First-principles data

crystal, space group, theory, remark, Pugh's ratio B/G, longitudinal speed of sound [km/s], transverse wave speed c_T [km/s], Debye velocity [km/s], Debye temperature T_D [K], minimal lattice thermal conductivity (k_min) [W/mK]
CoCuGaNi, No. 216, r²SCAN, "metallic, and in good metals electrons carry most of the heat", 2.69, 5.27, 2.63, 2.95, 388, 1.1